Compound & Symmetry & Method & Result \\
\hline
YCrIn$_{5}$ & No. 123 & DFT-r2SCAN & ε$_{2}$ at 0.5 eV excluding the intraband (Drude) term 45; ε$_{2}$ at 0.75 eV excluding the intraband (Drude) term 43; ε$_{2}$ at 1 eV excluding the intraband (Drude) term 31; ε$_{2}$ at 1.25 eV excluding the intraband (Drude) term 29; ε$_{2}$ at 1.5 eV excluding the intraband (Drude) term 28; ε$_{2}$ at 2 eV excluding the intraband (Drude) term 25 \\
RuRhAl$_{2}$ & No. 225 & DFT-r2SCAN & ε$_{2}$ at 3 eV excluding the intraband (Drude) term 13; ε$_{2}$ at 5 eV excluding the intraband (Drude) term 5.2 \\
CeMoN$_{3}$ & No. 62 & DFT-r2SCAN & ε$_{2}$ at 0.5 eV excluding the intraband (Drude) term 29; ε$_{2}$ at 0.75 eV excluding the intraband (Drude) term 23; ε$_{2}$ at 1 eV excluding the intraband (Drude) term 20; ε$_{2}$ at 1.25 eV excluding the intraband (Drude) term 14; ε$_{2}$ at 1.5 eV excluding the intraband (Drude) term 11; ε$_{2}$ at 2 eV excluding the intraband (Drude) term 16 \\
SrIr$_{3}$Al$_{2}$ & No. 191 & DFT-r2SCAN & ε$_{2}$ at 0.5 eV excluding the intraband (Drude) term 26; ε$_{2}$ at 0.75 eV excluding the intraband (Drude) term 37; ε$_{2}$ at 1 eV excluding the intraband (Drude) term 58; ε$_{2}$ at 1.25 eV excluding the intraband (Drude) term 41; ε$_{2}$ at 1.5 eV excluding the intraband (Drude) term 28; ε$_{2}$ at 2 eV excluding the intraband (Drude) term 11 \\
ErNi2Si2 & I4/mmm & DFT-r2SCAN & ε$_{2}$ at 0.5 eV excluding the intraband (Drude) term 51; ε$_{2}$ at 0.75 eV excluding the intraband (Drude) term 43; ε$_{2}$ at 1 eV excluding the intraband (Drude) term 25; ε$_{2}$ at 1.25 eV excluding the intraband (Drude) term 16; ε$_{2}$ at 1.5 eV excluding the intraband (Drude) term 13; ε$_{2}$ at 2 eV excluding the intraband (Drude) term 9.5 \\
Ba$_{3}$Pd$_{4}$Al$_{7}$ & No. 12 & DFT-r2SCAN & ε$_{2}$ at 3 eV excluding the intraband (Drude) term 11; ε$_{2}$ at 5 eV excluding the intraband (Drude) term 4.7 \\
La2CuAu & Amm2 & DFT-r2SCAN & ε$_{2}$ at 0.5 eV excluding the intraband (Drude) term 85; ε$_{2}$ at 0.75 eV excluding the intraband (Drude) term 53; ε$_{2}$ at 1 eV excluding the intraband (Drude) term 39; ε$_{2}$ at 1.25 eV excluding the intraband (Drude) term 31; ε$_{2}$ at 1.5 eV excluding the intraband (Drude) term 20; ε$_{2}$ at 2 eV excluding the intraband (Drude) term 11 \\
YPt$_{9}$Al$_{2}$ & No. 123 & DFT-r2SCAN & ε$_{2}$ at 0.5 eV excluding the intraband (Drude) term 35; ε$_{2}$ at 0.75 eV excluding the intraband (Drude) term 46; ε$_{2}$ at 1 eV excluding the intraband (Drude) term 47; ε$_{2}$ at 1.25 eV excluding the intraband (Drude) term 28; ε$_{2}$ at 1.5 eV excluding the intraband (Drude) term 22; ε$_{2}$ at 2 eV excluding the intraband (Drude) term 32 \\
La$_{3}$Ni$_{4}$Ge$_{2}$ & No. 12 & DFT-r2SCAN & ε$_{2}$ at 0.5 eV excluding the intraband (Drude) term 76; ε$_{2}$ at 0.75 eV excluding the intraband (Drude) term 46; ε$_{2}$ at 1 eV excluding the intraband (Drude) term 35; ε$_{2}$ at 1.25 eV excluding the intraband (Drude) term 34; ε$_{2}$ at 1.5 eV excluding the intraband (Drude) term 26; ε$_{2}$ at 2 eV excluding the intraband (Drude) term 16 \\
CaAg$_{3}$Ga$_{2}$ & No. 65 & DFT-r2SCAN & ε$_{2}$ at 3 eV excluding the intraband (Drude) term 8.8; ε$_{2}$ at 5 eV excluding the intraband (Drude) term 4.7 \\
Y$_{2}$HfIr$_{4}$Ga$_{3}$ & No. 115 & DFT-r2SCAN & ε$_{2}$ at 0.5 eV excluding the intraband (Drude) term 59; ε$_{2}$ at 0.75 eV excluding the intraband (Drude) term 39; ε$_{2}$ at 1 eV excluding the intraband (Drude) term 25; ε$_{2}$ at 1.25 eV excluding the intraband (Drude) term 22; ε$_{2}$ at 1.5 eV excluding the intraband (Drude) term 23; ε$_{2}$ at 2 eV excluding the intraband (Drude) term 17 \\
C14 TbOs$_{2}$ & - & DFT-r2SCAN & ε$_{2}$ at 3 eV excluding the intraband (Drude) term 19; ε$_{2}$ at 5 eV excluding the intraband (Drude) term 11 \\
Mg$_{2}$VIr$_{3}$ & No. 65 & DFT-r2SCAN & ε$_{2}$ at 3 eV excluding the intraband (Drude) term 27; ε$_{2}$ at 5 eV excluding the intraband (Drude) term 9.4 \\
La5Ni2Ge5 & C2/m & DFT-r2SCAN & ε$_{2}$ at 0.5 eV excluding the intraband (Drude) term 53; ε$_{2}$ at 0.75 eV excluding the intraband (Drude) term 42; ε$_{2}$ at 1 eV excluding the intraband (Drude) term 35; ε$_{2}$ at 1.25 eV excluding the intraband (Drude) term 26; ε$_{2}$ at 1.5 eV excluding the intraband (Drude) term 19; ε$_{2}$ at 2 eV excluding the intraband (Drude) term 16 \\
NiPd$_{5}$ & No. 123 & DFT-r2SCAN & ε$_{2}$ at 3 eV excluding the intraband (Drude) term 9.7; ε$_{2}$ at 5 eV excluding the intraband (Drude) term 5.1 \\
RhPt3Ga2 & Pmc21 & DFT-r2SCAN & ε$_{2}$ at 0.5 eV excluding the intraband (Drude) term 75; ε$_{2}$ at 0.75 eV excluding the intraband (Drude) term 50; ε$_{2}$ at 1 eV excluding the intraband (Drude) term 44; ε$_{2}$ at 1.25 eV excluding the intraband (Drude) term 33; ε$_{2}$ at 1.5 eV excluding the intraband (Drude) term 35; ε$_{2}$ at 2 eV excluding the intraband (Drude) term 24 \\
LaMgAuIn & No. 216 & DFT-r2SCAN & ε$_{2}$ at 0.5 eV excluding the intraband (Drude) term 14; ε$_{2}$ at 0.75 eV excluding the intraband (Drude) term 22; ε$_{2}$ at 1 eV excluding the intraband (Drude) term 35; ε$_{2}$ at 1.25 eV excluding the intraband (Drude) term 47; ε$_{2}$ at 1.5 eV excluding the intraband (Drude) term 31; ε$_{2}$ at 2 eV excluding the intraband (Drude) term 14 \\
ZrRuPdIn & No. 216 & DFT-r2SCAN & ε$_{2}$ at 3 eV excluding the intraband (Drude) term 13; ε$_{2}$ at 5 eV excluding the intraband (Drude) term 9.6 \\
IrCuZn4 & Cmcm & DFT-r2SCAN & ε$_{2}$ at 3 eV excluding the intraband (Drude) term 12; ε$_{2}$ at 5 eV excluding the intraband (Drude) term 11 \\
V$_{3}$PN & No. 63 & DFT-r2SCAN & ε$_{2}$ at 3 eV excluding the intraband (Drude) term 13; ε$_{2}$ at 5 eV excluding the intraband (Drude) term 9.1 \\
rock-salt terbium bismuthide & - & r2SCAN+rVV10 & ε$_{2}$ at 0.5 eV excluding the intraband (Drude) term 6.8; ε$_{2}$ at 0.75 eV excluding the intraband (Drude) term 2.8; ε$_{2}$ at 1 eV excluding the intraband (Drude) term 14; ε$_{2}$ at 1.25 eV excluding the intraband (Drude) term 16; ε$_{2}$ at 1.5 eV excluding the intraband (Drude) term 14; ε$_{2}$ at 2 eV excluding the intraband (Drude) term 13 \\
Zr3Sn & Pmmn & DFT-r2SCAN & ε$_{2}$ at 3 eV excluding the intraband (Drude) term 15; ε$_{2}$ at 5 eV excluding the intraband (Drude) term 9.2 \\
TiZnSn & No. 38 & DFT-r2SCAN & ε$_{2}$ at 0.5 eV excluding the intraband (Drude) term 47; ε$_{2}$ at 0.75 eV excluding the intraband (Drude) term 34; ε$_{2}$ at 1 eV excluding the intraband (Drude) term 28; ε$_{2}$ at 1.25 eV excluding the intraband (Drude) term 26; ε$_{2}$ at 1.5 eV excluding the intraband (Drude) term 23; ε$_{2}$ at 2 eV excluding the intraband (Drude) term 21 \\
LaNiIrGa$_{2}$ & No. 129 & DFT-r2SCAN & ε$_{2}$ at 3 eV excluding the intraband (Drude) term 11; ε$_{2}$ at 5 eV excluding the intraband (Drude) term 7.3 \\
BaLaAu$_{4}$ & No. 119 & DFT-r2SCAN & ε$_{2}$ at 0.5 eV excluding the intraband (Drude) term 58; ε$_{2}$ at 0.75 eV excluding the intraband (Drude) term 41; ε$_{2}$ at 1 eV excluding the intraband (Drude) term 22; ε$_{2}$ at 1.25 eV excluding the intraband (Drude) term 18; ε$_{2}$ at 1.5 eV excluding the intraband (Drude) term 16; ε$_{2}$ at 2 eV excluding the intraband (Drude) term 13 \\
Mg$_{5}$IrAg & No. 123 & DFT-r2SCAN & ε$_{2}$ at 0.5 eV excluding the intraband (Drude) term 43; ε$_{2}$ at 0.75 eV excluding the intraband (Drude) term 39; ε$_{2}$ at 1 eV excluding the intraband (Drude) term 31; ε$_{2}$ at 1.25 eV excluding the intraband (Drude) term 27; ε$_{2}$ at 1.5 eV excluding the intraband (Drude) term 22; ε$_{2}$ at 2 eV excluding the intraband (Drude) term 12 \\
Te$_{3}$Se & No. 12 & r2SCAN+rVV10 & ε$_{2}$ at 3 eV excluding the intraband (Drude) term 2.2; ε$_{2}$ at 5 eV excluding the intraband (Drude) term 0.82 \\
LaY$_{2}$Se$_{4}$ & No. 63 & r2SCAN+rVV10 & ε$_{2}$ at 0.5 eV excluding the intraband (Drude) term 12; ε$_{2}$ at 0.75 eV excluding the intraband (Drude) term 12; ε$_{2}$ at 1 eV excluding the intraband (Drude) term 6.1; ε$_{2}$ at 1.25 eV excluding the intraband (Drude) term 3.7; ε$_{2}$ at 1.5 eV excluding the intraband (Drude) term 2.2; ε$_{2}$ at 2 eV excluding the intraband (Drude) term 1.1 \\
ScHfAg$_{6}$ & No. 25 & DFT-r2SCAN & ε$_{2}$ at 0.5 eV excluding the intraband (Drude) term 70; ε$_{2}$ at 0.75 eV excluding the intraband (Drude) term 38; ε$_{2}$ at 1 eV excluding the intraband (Drude) term 27; ε$_{2}$ at 1.25 eV excluding the intraband (Drude) term 20; ε$_{2}$ at 1.5 eV excluding the intraband (Drude) term 16; ε$_{2}$ at 2 eV excluding the intraband (Drude) term 17 \\
La$_{3}$CuGa$_{3}$Ge$_{2}$ & No. 189 & DFT-r2SCAN & ε$_{2}$ at 0.5 eV excluding the intraband (Drude) term 24; ε$_{2}$ at 0.75 eV excluding the intraband (Drude) term 31; ε$_{2}$ at 1 eV excluding the intraband (Drude) term 50; ε$_{2}$ at 1.25 eV excluding the intraband (Drude) term 36; ε$_{2}$ at 1.5 eV excluding the intraband (Drude) term 27; ε$_{2}$ at 2 eV excluding the intraband (Drude) term 35 \\
MgAg$_{8}$Ga$_{6}$ & No. 148 & DFT-r2SCAN & ε$_{2}$ at 0.5 eV excluding the intraband (Drude) term 152; ε$_{2}$ at 0.75 eV excluding the intraband (Drude) term 90; ε$_{2}$ at 1 eV excluding the intraband (Drude) term 66; ε$_{2}$ at 1.25 eV excluding the intraband (Drude) term 44; ε$_{2}$ at 1.5 eV excluding the intraband (Drude) term 32; ε$_{2}$ at 2 eV excluding the intraband (Drude) term 18 \\
Sc$_{3}$As$_{2}$P & No. 164 & DFT-r2SCAN & ε$_{2}$ at 3 eV excluding the intraband (Drude) term 12; ε$_{2}$ at 5 eV excluding the intraband (Drude) term 8.8 \\